DFT results

rhombohedral Ti2Fe3As2 (R3m) by MACE-MPA-0+D3(BJ) (machine-learned potential) -> volume of the conventional unit cell (hexagonal axes) 266.9 Å³, number of atoms in the cell 21